With r²SCAN, we obtain for Mg2RhGe2 (space group C2/m) a unit cell volume of 355.2 Å³, a number of formula units Z of 4 and a volume per atom of 17.76 Å³.
Calculations on In₄ScAlAs₆ (space group P3m1, No. 156) with r²SCAN yield a volume of the conventional unit cell (Z = 1) of 330.3 Å³.
With MACE-MPA-0 (machine-learned potential), we obtain for PuGe₃ (space group Pm3̄m, No. 221) (remark: not the ground state) a unit cell volume of 78.10 Å³ and a number of formula units Z of 1.
Calculations on MgAs₂O₆ (space group P3̄1m, No. 162) with r²SCAN yield a volume of the unit cell of 89.63 Å³ and a number of atoms in the cell of 9.